First-principles data

r2SCAN meta-GGA predicts that NaBiO2 (P2/c) has a Bi quadrupolar coupling constant C_Q (absolute value) of 607 MHz and a position of the highest-frequency peak in the bismuth NQR spectrum of 96.6 MHz.